DFT results

When conduction-band electrons in γ-tristrontium tungstate is calculated with HSE06 hybrid DFT, the Seebeck coefficient at 300 K (doping 1e+18 per cm³) is -605 μV/K, the Seebeck coefficient at 300 K (doping 1e+19 per cm³) is -408 μV/K, the Seebeck coefficient at 300 K (doping 1e+20 per cm³) is -220 μV/K and the Seebeck coefficient at 300 K (doping 1e+21 per cm³) is -69 μV/K.
We ran r2SCAN meta-GGA on monoclinic LaRhF7 (space group P21/c) and found that its elastic constant (C11) is 81.2 GPa, its elastic constant (C12) is 24.0 GPa, its elastic constant (C13) is 39.1 GPa, its elastic constant (C22) is 41.3 GPa, its elastic constant (C23) is 31.1 GPa and its elastic constant (C33) is 74.0 GPa.
When hexagonal Mg2CaBN3 (space group P63/mmc) is calculated with DFT (PBEsol), the volume is 14 Å³/atom.
We ran r2SCAN+rVV10 on a film of tin (100) on potassium chloride (001) (rock salt type) (remark: this method failed a lab check: a work of adhesion's change between two substrates) and found that its work of separation is 0.24 J/m² and its work of adhesion (at most twice the metal's surface energy) is 0.24 J/m².
We ran r2SCAN meta-GGA on cubic Hg3S2F2 (space group I213) (remark: signs depend on the cell's orientation) and found that its second-harmonic coefficient (d14) is -0.62 pm/V.
When rhombohedral YAu4ZnAl2 (space group R-3m) is calculated with r2SCAN meta-GGA, the resistivity times mean free path along worst axis is 18.2 ×10⁻¹⁶ Ω m².
We ran DFT-LDA on ZrTiSe2Te2 (space group P3m1) (+0.5% uniaxial strain along [11-20]) and found that its density of states within about 0.2 eV of the Fermi level is 0.349 states/eV per atom.
When tetragonal Sr2MnO2Cl2 (space group I4/mmm) (+0.8% strain applied along the [001] axis) is calculated with DFT (PBEsol) (remark: without LO-TO splitting), the highest zone-center phonon is 512 cm-1.
We ran DFT (PBEsol) on trigonal Sn3Pb2Si3 (space group P3m1) (biaxially strained by +0.5% in the (10-10) plane) and found that its lowest optical phonon at the zone centre (negative if imaginary) is 28.85 cm⁻¹.
We ran DFT (PBEsol) on tetragonal ScCoNiGe2 (space group I-4m2) and found that its transverse speed of sound in a polycrystal is 2.812 km/s and its elastic Debye temperature is 384.6 K.
When Ba3BiO (space group Pm-3m) is calculated with r2SCAN+rVV10, the nearest neighbours (Ba–O) is 2.71 Å and the nearest neighbours (Ba–Bi) is 3.83 Å.
We ran HSE06 hybrid DFT on orthorhombic Ba2MnN3 (space group Cmce) and found that its computed least direct gap is 1.55 eV.